{"formula": "α-Ti", "sg": "P63/mmc", "xc": "optB88-vdW", "cell volume V [Å³]": 34.03, "number of atoms in the cell": 2, "volume per atom [Å³]": 17.02}